First-principles data

Sn4CuNi3La2 (space group P-4m2) was studied in r2SCAN, where its D(EF) with spin-orbit interaction equals 0.50 per eV per atom.
Within r2SCAN, Al2ZnIrBa (space group P4/mmm) is found to have a D(EF) with spin-orbit interaction of 0.42 per eV per atom.
Pd6TaMg (space group P4/mmm) was studied in r2SCAN, where its D(EF) with spin-orbit interaction equals 0.36 per eV per atom.
AuNi3YB (space group P6/mmm) was studied in r2SCAN, where its D(EF) with spin-orbit interaction equals 0.45 per eV per atom.